Computed values

According to HSE06, NiPt6Ru [P4/mmm, No. 123] (remark: doubtful) has a volume of the unit cell (Z = 1) of 118.6 Å³ and a volume per atom of 14.83 Å³.
At the PBEsol level, FePdNi [I4mm] shows a unit cell volume of 73.27 Å³, a number of atoms in the cell of 6 and a volume per atom of 12.21 Å³.
At the r2SCAN level, Mn3ZnMg2O8 [C2/m, No. 12] shows a unit cell volume of 296.5 Å³, a number of formula units Z of 2 and a volume per atom of 10.59 Å³.
According to HSE06, CdAg2SiTeSe3 [Pc, No. 7] has a unit cell volume (Z = 2) of 438.2 Å³ and a volume per atom of 27.39 Å³.